First-principles data

| compound | symmetry | system | theory | remark | result |
|---|---|---|---|---|---|
| GaAl2BAs4 | P3m1 | - | GFN1-xTB (tight binding) | - | softest optical mode frequency at q = 0 (negative if unstable) 32.48 1/cm |
| CoPt3Fe12 | P4/mmm | - | EAM (force field) | doubtful: it relaxed to a cell whose proportions differ from the given one's by over 8% | softest optical mode frequency at q = 0 (negative if unstable) 83.49 1/cm |
| ZrTiZn | P4/nmm | - | hybrid DFT (HSE06) | - | softest optical mode frequency at q = 0 (negative if unstable) 108.3 1/cm |
| NiAu4Zn3 | P4/mmm | - | DFT-PBEsol | - | softest optical mode frequency at q = 0 (negative if unstable) 46.12 1/cm |
| SrCd2PtPb | I4mm | - | DFT (r2SCAN) | - | softest optical mode frequency at q = 0 (negative if unstable) 44.98 1/cm |
| ordered GaTe0.5Se0.5 | P-6m2 | -2.4% uniaxial strain parallel to [11-20] | r²SCAN+D3(BJ) | - | softest optical mode frequency at q = 0 (negative if unstable) 16.72 1/cm |
| SrMg2Pt | R3m | - | DFT-PBEsol | - | softest optical mode frequency at q = 0 (negative if unstable) 75.96 1/cm; ρ_ph(300 K) in the ab plane 16.67 uOhm cm; c-axis ρ_e-ph at 300 K 31.32 uOhm cm; λ 0.408; electronic mean free path at T = 300 K 7.677 nm |
| K2ScH5 | P4/mmm | - | DFT (r2SCAN) | - | softest optical mode frequency at q = 0 (negative if unstable) 66.36 1/cm; mean clamped-ion dielectric constant 2.646; mean long-wavelength refractive index 1.627; birefringence n_∥ − n_⊥ relative to the optic axis 0.106 |
| SrHg3Ga | I4mm | - | hybrid DFT (HSE06) | - | softest optical mode frequency at q = 0 (negative if unstable) 29.52 1/cm |
| KAgAsCl6 | C2 | - | DFT (r2SCAN) | - | softest optical mode frequency at q = 0 (negative if unstable) 29.00 1/cm |
| FeGe2 | I4/mcm | +2.4% isotropic strain within the (110) plane | DFT-PBEsol | - | softest optical mode frequency at q = 0 (negative if unstable) 125.4 1/cm |
| Hf2SnSe6 | P-3m1 | +1.5% isotropic strain within the (0001) plane | PET-MAD-S 1.6+D3(BJ) (machine-learned potential) | - | softest optical mode frequency at q = 0 (negative if unstable) 16.79 1/cm |
| AlAg2InO4 | P-3m1 | - | DFT (r2SCAN) | - | softest optical mode frequency at q = 0 (negative if unstable) 30.99 1/cm; κ_ph ∥ c at 300 K 16.95 W m-1 K-1 |
| GaBr | C2/m | at the lattice parameters of GaCl | PET-OMAD-S+D3(BJ) (machine-learned potential) | - | softest optical mode frequency at q = 0 (negative if unstable) 26.05 1/cm |
| Bi2O2Se | I4/mmm | - | DFT-PBEsol | - | softest optical mode frequency at q = 0 (negative if unstable) 55.55 1/cm |
| Mg2YPt2 | I4/mmm | - | DFT (r2SCAN) | - | softest optical mode frequency at q = 0 (negative if unstable) 82.45 1/cm |
| Al3NP2 | P63mc | external pressure of 7.5 GPa | DFT-PBEsol | - | softest optical mode frequency at q = 0 (negative if unstable) 44.79 1/cm |
| SrFI | P4/nmm | - | DFT (r2SCAN) | - | softest optical mode frequency at q = 0 (negative if unstable) 57.09 1/cm; Tr(κ_L)/3 at 300 K 2.557 W m-1 K-1; lattice thermal conductivity perpendicular to the c axis at 300 K 3.551 W m-1 K-1; κ_ph ∥ c at 300 K 0.570 W m-1 K-1; isotropic average of the lattice thermal conductivity tensor at 300 K in the absence of isotopic disorder 2.558 W m-1 K-1 |
| Hf3Pt2SSe9 | P3m1 | - | r²SCAN+rVV10 | - | softest optical mode frequency at q = 0 (negative if unstable) 12.66 1/cm |
| eta-AuSn4 | Ccce | +1.6% biaxial strain in the (010) plane, other dimensions held | SevenNet-l3i5 (machine-learned potential) | - | softest optical mode frequency at q = 0 (negative if unstable) 23.71 1/cm |
| B6N5P | Pmm2 | - | SevenNet-0 (machine-learned potential) | - | softest optical mode frequency at q = 0 (negative if unstable) 192.2 1/cm |
| InAl2Te3 | C2/m | - | rVV10 | - | softest optical mode frequency at q = 0 (negative if unstable) 36.20 1/cm |
| CaZnRuSi2 | I-4m2 | - | DFT (r2SCAN) | - | softest optical mode frequency at q = 0 (negative if unstable) 146.3 1/cm |
| In3CuO | P4/mbm | - | DFT (LDA) | - | softest optical mode frequency at q = 0 (negative if unstable) -216.5 1/cm |
| V5RuSi2 | P-4m2 | - | hybrid DFT (HSE06) | - | softest optical mode frequency at q = 0 (negative if unstable) 205.8 1/cm |
| PtSb2 | Pnnm | - | DFT (r2SCAN) | - | softest optical mode frequency at q = 0 (negative if unstable) 78.18 1/cm |
| LaWO4 | Cmmm | - | DFT (r2SCAN) | - | softest optical mode frequency at q = 0 (negative if unstable) -82.68 1/cm |
| CuIrS2 | C2/m | - | PET-OMAD-S (machine-learned potential) | - | softest optical mode frequency at q = 0 (negative if unstable) 68.23 1/cm |
| KClF6 | R-3 | +2.25% uniaxial strain parallel to [11-20] | DFT-PBEsol | - | softest optical mode frequency at q = 0 (negative if unstable) 33.56 1/cm; mean clamped-ion dielectric constant 2.428; mean long-wavelength refractive index 1.558 |
| NiGe | P4/nmm | - | DFT-PBEsol | - | softest optical mode frequency at q = 0 (negative if unstable) 125.4 1/cm |
| Hf2RhAu3 | P4mm | -0.5% uniaxial strain along [110] | DFT-PBEsol | - | softest optical mode frequency at q = 0 (negative if unstable) 70.73 1/cm |
| HfRu4Pt | F-43m | at the lattice parameters of HfCo4Pt | DFT-PBEsol | - | softest optical mode frequency at q = 0 (negative if unstable) -112.1 1/cm |